DFT results

## ordered Hf₀.₅Zr₀.₅O₂ (space group No. 7), vacant zirconium site (VZr), ordered alloy phase
HSE06 results
remark: v_Zr can rearrange into a lower defect
net spin moment at charge -2: 0 Bohr magnetons
net spin moment at charge -4: 0 Bohr magnetons